Computed values

We ran PBEsol on Ti₄C₃N in No. 166 and found that its unit cell volume (hexagonal axes, Z = 3) is 233.9 Å³. When LaRh3Si2 in P6/mmm is calculated with vdW-DF, the unit cell volume is 105.9 Å³, the number of atoms in the cell is 6 and the volume per atom is 17.65 Å³. When Sr₃Hf₂NbO₉ in No. 123 is calculated with PBE, the unit cell volume is 208.9 Å³ and the number of atoms in the cell is 15. When H₃OF in No. 62 is calculated with PBE+D3(BJ), the unit cell volume is 165.0 Å³ and the number of formula units Z is 4. We ran GFN1-xTB (tight binding) on Nb₁₁W in No. 65 and found that its unit cell volume (24 atoms) is 448.0 Å³ and its volume per atom is 18.67 Å³. When PbAl₂S₄ in No. 125 is calculated with HSE06, the unit cell volume is 325.5 Å³ and the number of formula units Z is 2. When Nb2TiAu2 in I4/mmm is calculated with LAK, the unit cell volume (Z = 2) is 184.3 Å³. When HfOS in No. 198 is calculated with r2SCAN+rVV10, the unit cell volume (12 atoms) is 181.7 Å³. When CdGa₂Se₄ in No. 227 is calculated with SevenNet-l3i5 (machine-learned potential), the unit cell volume (Z = 8) is 1368 Å³. We ran PBEsol on CdSnGeO₅ in No. 15 and found that its unit cell volume is 408.8 Å³ and its number of formula units Z is 4. When Mn4PtNi in Cmmm is calculated with PBEsol (remark: doubtful), the unit cell volume is 140.2 Å³, the number of formula units Z is 2 and the volume per atom is 11.69 Å³. When Zr6N5 in I4/mmm is calculated with r2SCAN, the unit cell volume is 579.0 Å³ and the number of atoms in the cell is 44. When GeScGaTe₄ in No. 82 is calculated with MS1, the unit cell volume is 503.2 Å³, the number of atoms in the cell is 14 and the volume per atom is 35.94 Å³. When GaScN2 in R3m is calculated with PET-OMAD-S (machine-learned potential), the unit cell volume (hexagonal axes) is 153.7 Å³, the number of atoms in the cell is 12 and the volume per atom is 12.81 Å³. When SiC in P3m1 is calculated with SevenNet-0 (machine-learned potential), the unit cell volume is 64.26 Å³ and the number of formula units Z is 3. When MgAg2GeTe4 in P1 is calculated with PET-OMAD-S (machine-learned potential), the unit cell volume (16 atoms) is 499.7 Å³. We ran r2SCAN on Hf₂Ni₃Si in No. 194 and found that its unit cell volume (12 atoms) is 164.2 Å³. When Ag2ZnSn in Cmmm is calculated with r2SCAN, the unit cell volume is 150.0 Å³ and the number of formula units Z is 2. When AuZn in No. 194 is calculated with SevenNet-l3i5 (machine-learned potential), the unit cell volume is 77.29 Å³ and the number of atoms in the cell is 4. We ran PBEsol on NdMo₆Te₈ in No. 148 and found that its unit cell volume (hexagonal axes) is 1080 Å³ and its number of atoms in the cell is 45. When BaCa₂Mg₂Ga₂ in No. 166 is calculated with r2SCAN, the unit cell volume (hexagonal axes, Z = 3) is 630.6 Å³ and the volume per atom is 30.03 Å³. We ran r2SCAN on Hf2TaC2 in C2/c and found that its unit cell volume is 285.2 Å³ and its number of formula units Z is 4. When Ti₃O₅(OH)₂ in No. 12 is calculated with HSE06+D3, the unit cell volume is 538.1 Å³ and the number of formula units Z is 4. When Co3OF5 in Cm is calculated with r2SCAN, the unit cell volume (18 atoms) is 194.8 Å³ and the volume per atom is 10.82 Å³.